Within r²SCAN, Cs2AgCrCl6 (R-3m) is found to have a unit cell volume (hexagonal axes) of 1679 Å³ and a number of atoms in the cell of 60. Ga3PAs2 (Pmm2) was studied in r²SCAN, where its unit cell volume (12 atoms) equals 262.5 Å³. NiAu₂As₂ (nickel gold arsenide) (P-3m1) was studied in r2SCAN+rVV10, where its unit cell volume equals 82.30 Å³ and its number of atoms in the cell equals 5. gallium mononitride (GaN) was studied in GFN1-xTB (tight binding), where its unit cell volume equals 51.84 Å³ and its number of atoms in the cell equals 4. Within r²SCAN, AuSn₂In intermetallic (I4/mmm) is found to have a unit cell volume (8 atoms) of 191.6 Å³ and a volume per atom of 23.95 Å³. Li₂Al intermetallic (C2/m) was studied in r²SCAN, where its unit cell volume equals 203.8 Å³ and its number of formula units Z equals 4. Within r2SCAN+U, Ba₅Co₅O₁₄ (barium cobalt oxide) (C2) is found to have a unit cell volume of 660.5 Å³, a number of formula units Z of 2 and a volume per atom of 13.76 Å³. Within PBEsol, Ge₅Si₂C (P3m1) is found to have a unit cell volume of 153.8 Å³ and a number of atoms in the cell of 8. Within r²SCAN, CuTi₂Sb₃ (copper titanium antimonide) (P-4m2) is found to have a unit cell volume (6 atoms) of 118.7 Å³ and a volume per atom of 19.79 Å³. SnO2 (I-4) was studied in MACE-MPA-0 (machine-learned potential), where its unit cell volume (Z = 8) equals 588.2 Å³ and its volume per atom equals 24.51 Å³. CsAlAs2S5 (P1) was studied in r²SCAN, where its unit cell volume (Z = 1) equals 253.7 Å³. CaMg7Si4 (P-43m) was studied in PBE, where its unit cell volume equals 270.4 Å³ and its number of atoms in the cell equals 12. Within HSE06, zinc gallium sulfide (ZnGa₂S₄) (P-42m) is found to have a unit cell volume of 146.6 Å³ and a number of formula units Z of 1. TlBiCu4W2O12 (P212121) was studied in r2SCAN+U, where its unit cell volume equals 1105 Å³, its number of formula units Z equals 4 and its volume per atom equals 13.81 Å³. SnGe₂ (tin germanide) (P3m1) was studied in PBEsol, where its unit cell volume equals 160.3 Å³, its number of atoms in the cell equals 6 and its volume per atom equals 26.71 Å³. Within WC, RbMnSb (rubidium manganese antimonide) (P4/nmm) (remark: not the ground state) is found to have a unit cell volume of 182.3 Å³ and a number of atoms in the cell of 6. TiMoN₂ (titanium molybdenum nitride) (P-6m2) was studied in r²SCAN, where its unit cell volume equals 39.32 Å³ and its number of atoms in the cell equals 4. Within PBEsol, trigonal trimagnesium diantimonide is found to have a unit cell volume (5 atoms) of 129.1 Å³. Within r2SCAN+rVV10, skutterudite CoAs3 (Im-3) is found to have a unit cell volume of 546.2 Å³, a number of atoms in the cell of 32 and a volume per atom of 17.07 Å³. Within PBE, Ti₂ZnN MAX phase is found to have a unit cell volume of 105.9 Å³ and a number of atoms in the cell of 8. Within PBEsol, β-cesium trichlorochromate(II) (remark: not the ground state) is found to have a unit cell volume (20 atoms) of 540.6 Å³. Mn₂Fe₂Pt₅Ni₇ intermetallic (P2) was studied in PBEsol, where its unit cell volume equals 197.8 Å³, its number of formula units Z equals 1 and its volume per atom equals 12.37 Å³. Within r²SCAN, AgSnGaF₆ (silver tin gallium fluoride) (P312) is found to have a unit cell volume of 135.9 Å³, a number of formula units Z of 1 and a volume per atom of 15.09 Å³. Within MACE-MPA-0 (machine-learned potential), Ni2In-type Rb2S (P63/mmc) is found to have a unit cell volume (Z = 2) of 203.7 Å³ and a volume per atom of 33.95 Å³. BaSi2 (P6/mmm) was studied in PBEsol, where its unit cell volume (3 atoms) equals 72.40 Å³. Within r2SCAN+rVV10, BiCuSeCl2 (Cmc21) is found to have a unit cell volume of 460.6 Å³, a number of formula units Z of 4 and a volume per atom of 23.03 Å³. NbRuMo₄ intermetallic (P3m1) was studied in HISS, where its unit cell volume (Z = 1) equals 92.02 Å³. K₂CaPbI₆ (potassium calcium lead iodide) (Fm-3m) was studied in SCAN, where its unit cell volume equals 1928 Å³ and its number of atoms in the cell equals 40. Be₂CdPbSe₄ (beryllium cadmium lead selenide) (I-4) was studied in PBEsol, where its unit cell volume (Z = 2) equals 372.0 Å³ and its volume per atom equals 23.25 Å³. GeSi₂N₄ (P2₁/m) was studied in MACE-MPA-0 (machine-learned potential), where its unit cell volume (14 atoms) equals 157.5 Å³ and its volume per atom equals 11.25 Å³. Ba₂IrAuN (barium iridium gold nitride) (P4/mmm) was studied in SevenNet-0 (machine-learned potential), where its unit cell volume equals 138.1 Å³ and its number of formula units Z equals 1. Within PBEsol, Ni₄Be₂Zn intermetallic (I4mm) is found to have a unit cell volume (14 atoms) of 135.2 Å³.